{"formula": "AgNiPdO4", "sg": "Imma", "xc": "r2SCAN+U", "C44 [GPa]": 50.4, "C66 [GPa]": 16.8}
{"formula": "CeNiZn", "sg": "P-62m", "xc": "r²SCAN", "C11 [GPa]": 116, "C12 [GPa]": 54.3, "C13 [GPa]": 81.1, "C33 [GPa]": 126, "C44 [GPa]": 44.6}